Formula	Space group	Theory	Result
NaHoO2	R-3m	DFT (PBEsol)	volume of the conventional unit cell (hexagonal axes, Z = 3) 162.8 Å³
RhPtP	F-43m, cubic	DFT (r2SCAN)	volume of the conventional unit cell 175.4 Å³; number of formula units Z 4; volume per atom 14.62 Å³
SnSi4Ge11	Pm, monoclinic	DFT (r2SCAN)	volume of the conventional unit cell 363.7 Å³; number of formula units Z 1
cobalt orthovanadate	P-1, triclinic	DFT (PBEsol)	volume of the conventional unit cell 150.4 Å³; number of atoms in the cell 13; volume per atom 11.57 Å³
Ga4B2P4SbAs	C222	MACE-MPA-0 (machine-learned potential)	volume of the conventional unit cell 451.0 Å³; number of atoms in the cell 24
ScIrAl5	P4/mmm, tetragonal	DFT (r2SCAN)	volume of the conventional unit cell (7 atoms) 119.1 Å³
Li3WO3N	P6_3mc, hexagonal	DFT (r2SCAN)	volume of the conventional unit cell 177.3 Å³; number of formula units Z 2; volume per atom 11.08 Å³
Si5O4Se6	P4_2/m, tetragonal	DFT (r2SCAN)	volume of the conventional unit cell (30 atoms) 1496 Å³
SrPd2Zn2	I4/mmm	r²SCAN+rVV10	volume of the conventional unit cell 195.9 Å³; number of formula units Z 2
HfZrSiGeO8	Imm2, orthorhombic	DFT (PBEsol)	volume of the conventional unit cell 254.4 Å³; number of atoms in the cell 24
Pt2Ag	Cmcm, orthorhombic	DFT (r2SCAN)	volume of the conventional unit cell (12 atoms) 190.0 Å³
La3AgIn2Se8	Pmc2_1, orthorhombic	DFT (r2SCAN)	volume of the conventional unit cell (28 atoms) 739.5 Å³
MgYPdAg	F-43m, cubic	DFT (LDA)	volume of the conventional unit cell 300.0 Å³; number of atoms in the cell 16
CaPm30N30S	R-3	DFT (r2SCAN)	volume of the conventional unit cell (hexagonal axes) 3117 Å³; number of atoms in the cell 186
ScZn2	I4/mmm, tetragonal	DFT (LDA)	volume of the conventional unit cell (6 atoms) 91.58 Å³
InGa2As3	C222, orthorhombic	DFT (PBEsol)	volume of the conventional unit cell (24 atoms) 586.1 Å³; volume per atom 24.42 Å³